cadmium niobium vanadium oxide CdNbVO₆ [#38] by SG4 => unit cell volume 335.6 Å³, number of formula units Z 2
LiEu₂ intermetallic [#139] by DFT-r2SCAN => unit cell volume (Z = 2) 215.1 Å³, volume per atom 35.85 Å³
InScSi₂O₇ [#5] by MACE-MPA-0 (machine-learned potential) => unit cell volume 268.1 Å³, number of atoms in the cell 22, volume per atom 12.19 Å³
SnGe₃I₈ [#187] by rev-vdW-DF2 => unit cell volume 474.3 Å³, number of formula units Z 1, volume per atom 39.53 Å³
cesium vanadium oxide CsV₃O₈ [#11] by r2SCAN+U => unit cell volume (Z = 2) 353.8 Å³, volume per atom 14.74 Å³
yttrium hafnium tantalum oxide YHfTaO₆ [#163] by rSCAN => unit cell volume 235.2 Å³, number of atoms in the cell 18
SrMg6Ga2 [P4/mmm] by DFT-r2SCAN => unit cell volume (Z = 1) 211.4 Å³
silver lead oxide Ag₂PbO₂ [#15] by vdW-DF-cx (remark: doubtful: it relaxed to a cell whose proportions differ from the given one's by over 8%) => unit cell volume (20 atoms) 338.6 Å³, volume per atom 16.93 Å³
ScAl₂ intermetallic [#194] by PET-OMat-S (machine-learned potential) => unit cell volume 218.3 Å³, number of formula units Z 4
KRbAsOF5 [Imm2] by DFT-PBEsol => unit cell volume (Z = 2) 298.5 Å³, volume per atom 16.58 Å³
La₂PSb [#166] by PET-MAD-S 1.6 (machine-learned potential) => unit cell volume (hexagonal axes) 372.2 Å³, number of formula units Z 3
Mo₂W₂S₇Te [#156] by GFN1-xTB (tight binding) (remark: doubtful: it relaxed to a cell whose proportions differ from the given one's by over 8%) => unit cell volume 208.5 Å³, number of formula units Z 1, volume per atom 17.37 Å³
Zr₃Nb₅Pd₂ intermetallic [#38] by DFT-PBEsol => unit cell volume (Z = 2) 360.6 Å³, volume per atom 18.03 Å³
Ni₂Al intermetallic [#62] by DFT-r2SCAN => unit cell volume 134.6 Å³, number of formula units Z 4
iron nickel nitride FeNiN [#123] by DFT-PBE => unit cell volume 29.30 Å³, number of formula units Z 1, volume per atom 9.768 Å³
manganese chromium oxide MnCr₂O₈ [#147] by r2SCAN+U+rVV10 => unit cell volume 141.6 Å³, number of formula units Z 1